## ReRu9 (P-6m2)
MACE-MPA-0 (machine-learned potential) results
cell volume V: 139.8 Å³
number of atoms in the cell: 10
volume per atom: 13.98 Å³

## HfV₄Mo₅ (P4/mmm)
r2SCAN results
cell volume V (10 atoms): 150.5 Å³

## Pb₄SnSeTe₂S₂ (Imm2)
PET-MAD-S 1.6 (machine-learned potential) results
cell volume V (20 atoms): 606.2 Å³

## PaO(OH)Se (P21/m)
r2SCAN results
cell volume V (10 atoms): 135.7 Å³
volume per atom: 13.57 Å³

## Ti (Fm-3m)
GFN1-xTB (tight binding) results
cell volume V: 73.20 Å³
number of atoms in the cell: 4
volume per atom: 18.30 Å³

## LaAgO3 (Ama2)
revPBE0 results
cell volume V (Z = 4): 304.0 Å³

## Pb₄SnSe₂Te₃ (R3m)
MACE-MPA-0 (machine-learned potential) results
cell volume V (hexagonal axes): 982.5 Å³
number of formula units Z: 3

## Al6O (P3m1)
r²SCAN+rVV10 results
cell volume V: 300.7 Å³
number of formula units Z: 3

## 4H-Ag (P63/mmc)
PBEsol results
cell volume V (4 atoms): 66.53 Å³

## NbVPt₃Zn (I4/mmm)
r²SCAN-L results
cell volume V (24 atoms): 361.9 Å³

## W₃Ni (Pm3̄n)
r2SCAN results
cell volume V: 116.7 Å³
number of formula units Z: 2

## TlCuZrS₃ (Cmcm)
r2SCAN results
cell volume V (24 atoms): 520.8 Å³

## BiSeI (Pnma)
r2SCAN results
cell volume V: 421.2 Å³
number of atoms in the cell: 12

## Al5PAs3Sb (Cm)
PBEsol results
cell volume V (20 atoms): 470.7 Å³

## HfNbNi4Si4 (P4/mmm)
r2SCAN results
cell volume V (10 atoms): 130.5 Å³
volume per atom: 13.05 Å³

## La₂Co₂O₅ (Ima2)
r2SCAN results
cell volume V: 486.4 Å³
number of formula units Z: 4

## Ta₂O₅ (P1̄)
HSE06+D3 results
remark: doubtful: a label or description may not fit the structure that was computed
cell volume V: 95.73 Å³
number of atoms in the cell: 7
volume per atom: 13.68 Å³

## IrRuRh₄Ni₂Al₈ (Imm2)
PBEsol results
cell volume V: 414.9 Å³
number of atoms in the cell: 32

## Cr2O3 (Ia-3)
r²SCAN+U results
cell volume V (80 atoms): 802.4 Å³

## NiCoF₆ (P2₁/c)
r²SCAN+U results
cell volume V: 185.3 Å³
number of formula units Z: 2
volume per atom: 11.58 Å³

## Rh₃Al (Pmmn)
r2SCAN results
cell volume V (Z = 2): 109.8 Å³

## Po3P2 (R-3m)
rev-vdW-DF2 results
cell volume V (hexagonal axes, Z = 3): 417.2 Å³

## BaSrPbGe (C2)
r2SCAN results
cell volume V (8 atoms): 282.0 Å³
volume per atom: 35.26 Å³

## ScIn₃N₄ (Pm3̄m)
PET-MAD-S 1.6 (machine-learned potential) results
cell volume V: 98.17 Å³
number of formula units Z: 1
volume per atom: 12.27 Å³

## antiperovskite Ca₃NBi
LAK results
cell volume V (5 atoms): 119.9 Å³
volume per atom: 23.97 Å³

## L21-TiNi₂Al
PBEsol results
cell volume V: 198.0 Å³
number of atoms in the cell: 16
volume per atom: 12.37 Å³

## K₄La₇Cl₂₅ (Pm)
r2SCAN results
cell volume V: 998.6 Å³
number of formula units Z: 1

## MoRu₂IrAl₂ (I4mm)
HSE06 results
cell volume V (24 atoms): 324.9 Å³

## NaOsO₃ (P2₁/m)
r2SCAN results
cell volume V: 216.8 Å³
number of atoms in the cell: 20

## Ba₂FeCrO₅ (P4/nmm)
r²SCAN+U results
cell volume V: 256.3 Å³
number of formula units Z: 2
volume per atom: 14.24 Å³

## Rb₂Zn₂AsP (P6̄m2)
r2SCAN results
cell volume V (6 atoms): 163.5 Å³

## InAsN2 (P-4m2)
LAK results
cell volume V: 60.99 Å³
number of atoms in the cell: 4